Calculated properties

compound; symmetry; functional; colour CIELAB (L*); colour CIELAB (a*); colour CIELAB (b*); colour CIELAB (C*)
MnNi2Cu; #123; r²SCAN; 83; 1; 3; 3
LaAu2InGe; #129; r²SCAN; 77; -1; 1; 1
Y2Pt3; #12; r²SCAN; 76; -1; 1; 2
Sc6Rh5Ag; #71; r²SCAN; 72; 8; 18; 19
CaMg2AgAu4; #166; r²SCAN; 89; -1; 7; 7
Hf2NiAl8; #123; r²SCAN; 77; 1; -1; 2
ordered ScIn1.5Ga1.5; #47; r²SCAN; 87; -2; 5; 5
NbFeRu2; Fm-3m; r²SCAN; 79; 0.00; -7; 7
Sr5Al5Sb; #187; r²SCAN; 75; 6; -1; 6
Mg12Ga6Sn; R-3; r²SCAN; 93; 0.00; 0.00; 0.00
Y3Al; #71; r²SCAN; 78; -1; -1; 1
Pd8PtAs2; #12; r²SCAN; 81; 1; 3; 3
Mg3VIr4; #123; r²SCAN; 81; -1; -2; 2
Ni3Ga7; #229; r²SCAN; 82; -2; -1; 2
YCuIn4; #63; r²SCAN; 86; 0.00; 0.00; 0.00
L12 ZrAl3; -; r²SCAN; 73; 2; -3; 4